When the rhodium vacancy in orthorhombic RhLaO<sub>3</sub> (under the most favorable growth conditions for the defect) is calculated with r2SCAN with HSE06 band edges (remark: further charges may be stable), the defect formation energy of the -2 charge state for E<sub>F</sub> at the valence band edge is 3.26 eV and the defect formation energy of the -3 charge state for E<sub>F</sub> at the valence band edge is 3.73 eV.

When F on O's site in LiBO2 [I-42d] (in the growth that favours it most) is calculated with r2SCAN with HSE06 band edges (remark: further charges may be stable), the defect formation energy of the +1 charge state for E<sub>F</sub> at the valence band edge is -2.91 eV, the defect formation energy of the 0 charge state for E<sub>F</sub> at the valence band edge is 3.87 eV and the defect formation energy of the -1 charge state for E<sub>F</sub> at the valence band edge is 10.47 eV.

We ran r2SCAN with HSE06 band edges on a fluorine-on-oxygen substitution in rhombohedral GaSc<sub>3</sub>O<sub>6</sub> [R-3] (at (0.03, 0.21, 0.4), Wyckoff 18f, defect E<sub>form</sub> minimized over allowed chemical potentials) and found that its defect formation energy of the +1 charge state for E<sub>F</sub> at the valence band edge is -2.97 eV.

We ran r2SCAN with HSE06 band edges on an aluminum-on-magnesium substitution in orthorhombic Mg<sub>3</sub>SeS<sub>2</sub> [Immm] (4i site at (0, 0, 0.33), under the growth conditions most favorable for the defect) (remark: further charges may be stable) and found that its defect formation energy of the +1 charge state for E<sub>F</sub> at the valence band edge is -1.46 eV and its defect formation energy of the -1 charge state for E<sub>F</sub> at the valence band edge is 4.69 eV.

We ran r2SCAN with HSE06 band edges on the silicon vacancy in orthorhombic MgSiP<sub>2</sub> [Pna2<sub>1</sub>] (under the most favorable growth conditions for the defect) (remark: further charges may be stable) and found that its defect formation energy of the -2 charge state for E<sub>F</sub> at the valence band edge is 6.73 eV, its defect formation energy of the -3 charge state for E<sub>F</sub> at the valence band edge is 8.82 eV and its defect formation energy of the -4 charge state for E<sub>F</sub> at the valence band edge is 11.09 eV.

We ran r2SCAN with HSE06 band edges on the lanthanum vacancy in tetragonal La<sub>5</sub>Li<sub>5</sub>Si<sub>4</sub>N<sub>12</sub> [P-4b2] (Wyckoff position 2d (0, 0.5, 0.5), growth conditions most favorable for the defect) and found that its defect formation energy of the -2 charge state for E<sub>F</sub> at the valence band edge is 8.20 eV and its defect formation energy of the -3 charge state for E<sub>F</sub> at the valence band edge is 9.47 eV.

We ran r2SCAN with HSE06 band edges on a native yttrium interstitial in triclinic Y<sub>2</sub>MoO<sub>12</sub>Se<sub>3</sub> [P-1] (under the most favorable growth conditions for the defect) and found that its defect formation energy of the +3 charge state for E<sub>F</sub> at the valence band edge is -1.66 eV, its defect formation energy of the +1 charge state for E<sub>F</sub> at the valence band edge is 2.35 eV and its defect formation energy of the 0 charge state for E<sub>F</sub> at the valence band edge is 5.63 eV.

We ran r2SCAN with HSE06 band edges on Se on Zn's site in CdZn7Se8 [F-43m] (site 24g at 0.0 0.25 0.25, in the growth that favours it most) (remark: further charges may be stable) and found that its defect formation energy of the +2 charge state for E<sub>F</sub> at the valence band edge is 0.89 eV, its defect formation energy of the +1 charge state for E<sub>F</sub> at the valence band edge is 1.01 eV, its defect formation energy of the 0 charge state for E<sub>F</sub> at the valence band edge is 1.59 eV, its defect formation energy of the -1 charge state for E<sub>F</sub> at the valence band edge is 3.38 eV and its defect formation energy of the -2 charge state for E<sub>F</sub> at the valence band edge is 5.08 eV.

We ran r2SCAN with HSE06 band edges on a nitrogen-on-oxygen substitution in tetragonal Zr<sub>3</sub>GeO<sub>8</sub> [I-42m] (8i site at (0.21, 0.21, 0.41), under the growth conditions most favorable for the defect) (remark: further charges may be stable) and found that its defect formation energy of the +3 charge state for E<sub>F</sub> at the valence band edge is -1.58 eV, its defect formation energy of the +1 charge state for E<sub>F</sub> at the valence band edge is 1.19 eV, its defect formation energy of the 0 charge state for E<sub>F</sub> at the valence band edge is 3.26 eV and its defect formation energy of the -1 charge state for E<sub>F</sub> at the valence band edge is 5.04 eV.

When a native nitrogen interstitial in tetragonal ThNBr [P4/nmm] (under the most favorable growth conditions for the defect) is calculated with r2SCAN+rVV10 with HSE06 band edges (remark: further charges may be stable), the defect formation energy of the -1 charge state for E<sub>F</sub> at the valence band edge is 5.58 eV, the defect formation energy of the -2 charge state for E<sub>F</sub> at the valence band edge is 9.56 eV and the defect formation energy of the -3 charge state for E<sub>F</sub> at the valence band edge is 12.21 eV.

When Hf on Y's site in Y2(CN2)3 [C2/m] (in equilibrium with the phases into which the crystal would decompose) is calculated with r2SCAN with HSE06 band edges (remark: further charges may be stable), the defect formation energy of the -1 charge state for E<sub>F</sub> at the valence band edge is 6.49 eV.

We ran r2SCAN with HSE06 band edges on Si on N's site in La(CN2)Cl [P21/m] (site 2e at 0.57 0.25 0.84, in equilibrium with the phases into which the crystal would decompose) and found that its defect formation energy of the +3 charge state for E<sub>F</sub> at the valence band edge is 0.05 eV, its defect formation energy of the +2 charge state for E<sub>F</sub> at the valence band edge is 2.58 eV, its defect formation energy of the 0 charge state for E<sub>F</sub> at the valence band edge is 7.13 eV and its defect formation energy of the -1 charge state for E<sub>F</sub> at the valence band edge is 9.73 eV.

We ran r2SCAN with HSE06 band edges on S on O's site in WO3 [P-421m] (site 4e at 0.24 0.74 0.51, in the growth that favours it most) (remark: further charges may be stable; The perfect crystal gains by a distortion that a defect or a carrier set off in another calculation, so it is probably unstable at 0 K, and these numbers are for the undistorted form) and found that its defect formation energy of the +4 charge state for E<sub>F</sub> at the valence band edge is -6.65 eV, its defect formation energy of the +2 charge state for E<sub>F</sub> at the valence band edge is -2.20 eV, its defect formation energy of the +1 charge state for E<sub>F</sub> at the valence band edge is -0.36 eV and its defect formation energy of the 0 charge state for E<sub>F</sub> at the valence band edge is 1.53 eV.

We ran r2SCAN+rVV10 with HSE06 band edges on an iron-on-terbium substitution in trigonal Tb<sub>2</sub>SiCl<sub>2</sub> [P-3m1] (under the most favorable growth conditions for the defect) and found that its defect formation energy of the +2 charge state for E<sub>F</sub> at the valence band edge is 3.31 eV, its defect formation energy of the +1 charge state for E<sub>F</sub> at the valence band edge is 3.27 eV, its defect formation energy of the 0 charge state for E<sub>F</sub> at the valence band edge is 3.25 eV, its defect formation energy of the -1 charge state for E<sub>F</sub> at the valence band edge is 3.40 eV and its defect formation energy of the -2 charge state for E<sub>F</sub> at the valence band edge is 4.06 eV.

We ran r2SCAN+rVV10 with HSE06 band edges on F on O's site in C5H5AgClN3O3 [P21212] (site 4c at 0.13 0.4 0.53, in equilibrium with the phases into which the crystal would decompose) and found that its defect formation energy of the +1 charge state for E<sub>F</sub> at the valence band edge is 0.52 eV, its defect formation energy of the 0 charge state for E<sub>F</sub> at the valence band edge is 0.76 eV and its defect formation energy of the -1 charge state for E<sub>F</sub> at the valence band edge is 1.99 eV.

We ran r2SCAN+rVV10 with HSE06 band edges on a potassium-on-barium substitution in tetragonal TiBa<sub>3</sub>S<sub>5</sub> [I4/mcm] (Wyck. 8h, x/a = 0.16, y/b = 0.66, z/c = 0, allowed chemical potentials that minimize the defect's E<sub>f</sub>) and found that its defect formation energy of the +1 charge state for E<sub>F</sub> at the valence band edge is 0.48 eV, its defect formation energy of the 0 charge state for E<sub>F</sub> at the valence band edge is 0.57 eV and its defect formation energy of the -1 charge state for E<sub>F</sub> at the valence band edge is 0.91 eV.

When a phosphorus-on-germanium substitution in low-temperature Ru<sub>2</sub>Ge<sub>3</sub> (8d (0.07, 0.22, 0.96), at the defect's most favourable chemical potentials) is calculated with r2SCAN with HSE06 band edges, the defect formation energy of the +1 charge state for E<sub>F</sub> at the valence band edge is 0.08 eV and the defect formation energy of the 0 charge state for E<sub>F</sub> at the valence band edge is 0.95 eV.

We ran r2SCAN with HSE06 band edges on C on N's site in Ti3O3N2 [Cm] (site 2a at 0.56 0 0.36, in equilibrium with the phases into which the crystal would decompose) (remark: further charges may be stable) and found that its defect formation energy of the +1 charge state for E<sub>F</sub> at the valence band edge is 2.81 eV, its defect formation energy of the 0 charge state for E<sub>F</sub> at the valence band edge is 4.38 eV and its defect formation energy of the -1 charge state for E<sub>F</sub> at the valence band edge is 5.39 eV.

When an interstitial hydrogen atom in triclinic W<sub>2</sub>CuYO<sub>8</sub> [P-1] (under the most favorable growth conditions for the defect) is calculated with r2SCAN with HSE06 band edges, the defect formation energy of the +1 charge state for E<sub>F</sub> at the valence band edge is -0.07 eV, the defect formation energy of the 0 charge state for E<sub>F</sub> at the valence band edge is 1.47 eV and the defect formation energy of the -1 charge state for E<sub>F</sub> at the valence band edge is 3.17 eV.

When Mg on Ga's site in GaF3 [R-3c] (in the growth that favours it most) is calculated with r2SCAN with HSE06 band edges (remark: further charges may be stable), the defect formation energy of the +1 charge state for E<sub>F</sub> at the valence band edge is 1.87 eV and the defect formation energy of the -1 charge state for E<sub>F</sub> at the valence band edge is 4.00 eV.

When Co on Mg's site in Mg3HgS4 [Pmn21] (site 2a at 0 0.17 0, in the growth that favours it most) is calculated with r2SCAN with HSE06 band edges, the defect formation energy of the +3 charge state for E<sub>F</sub> at the valence band edge is 0.02 eV, the defect formation energy of the +2 charge state for E<sub>F</sub> at the valence band edge is -0.52 eV, the defect formation energy of the +1 charge state for E<sub>F</sub> at the valence band edge is -0.49 eV, the defect formation energy of the 0 charge state for E<sub>F</sub> at the valence band edge is 0.27 eV, the defect formation energy of the -1 charge state for E<sub>F</sub> at the valence band edge is 3.41 eV and the defect formation energy of the -2 charge state for E<sub>F</sub> at the valence band edge is 7.24 eV.

We ran r2SCAN with HSE06 band edges on a strontium-on-sodium substitution in tetragonal NaBH<sub>4</sub> [P4<sub>2</sub>/nmc] (equilibrated with the crystal's decomposition phases) and found that its defect formation energy of the +1 charge state for E<sub>F</sub> at the valence band edge is -3.54 eV, its defect formation energy of the 0 charge state for E<sub>F</sub> at the valence band edge is 2.92 eV, its defect formation energy of the -1 charge state for E<sub>F</sub> at the valence band edge is 10.02 eV and its defect formation energy of the -2 charge state for E<sub>F</sub> at the valence band edge is 18.34 eV.

When F on O's site in Sr6Pd5O15 [C2] (site 4c at 0.14 0.85 0.85, in equilibrium with the phases into which the crystal would decompose) is calculated with r2SCAN with HSE06 band edges, the defect formation energy of the +1 charge state for E<sub>F</sub> at the valence band edge is -0.35 eV, the defect formation energy of the 0 charge state for E<sub>F</sub> at the valence band edge is 0.96 eV and the defect formation energy of the -1 charge state for E<sub>F</sub> at the valence band edge is 2.61 eV.

When an aluminum-on-magnesium substitution in tetragonal MgCu<sub>2</sub>GeTe<sub>4</sub> [I-42m] (under the most favorable growth conditions for the defect) is calculated with r2SCAN+rVV10 with HSE06 band edges, the defect formation energy of the +1 charge state for E<sub>F</sub> at the valence band edge is -0.11 eV and the defect formation energy of the 0 charge state for E<sub>F</sub> at the valence band edge is 0.74 eV.